Computed values

PBEsol predicts that wurtzite ZnSe has a unit cell volume of 89.69 Å³ and a number of formula units Z of 2.
optPBE-vdW predicts that TaW3Se8 (Pmm2) has a volume of the unit cell of 264.7 Å³, a number of formula units Z of 1 and a volume per atom of 22.06 Å³.